Computed values

When C2HfW (space group #166) is calculated with PET-OMat-S (machine-learned potential), the cell volume (hexagonal axes, Z = 3) is 136.3 Å³.